Simulation summary

monoclinic BaCoF5 (C2/m, #12)
functional: DFT-HSE06
computed E_g (direct): 4.06 eV

orthorhombic LaPr2N3 (Immm, #71)
functional: DFT-HSE06
remark: 4f levels left out
computed E_g (direct): 0.67 eV

tetragonal LiCuScF6 (P4_2nm, #102)
functional: DFT-HSE06
computed E_g (direct): 4.55 eV

cubic Cs2SrHgF6 (Fm-3m, #225)
functional: DFT-HSE06
computed E_g (direct): 5.76 eV
bandgap calculated with spin–orbit coupling (SOC): 5.19 eV
computed smallest direct gap including spin–orbit coupling (SOC): 5.63 eV

monoclinic Rb2UCl4F2 (C2/m, #12)
functional: DFT-HSE06
computed E_g (direct): 3.60 eV

CrIrF6 (R-3)
functional: r²SCAN+U
computed E_g (direct): 2.02 eV
bandgap calculated with spin–orbit coupling (SOC): 1.70 eV

monoclinic GaVO3 (P2_1/m, #11)
functional: r²SCAN+U
computed E_g (direct): 2.00 eV

hexagonal Rb6KO4 (P6_3mc, #186)
functional: DFT-HSE06
computed E_g (direct): 0.26 eV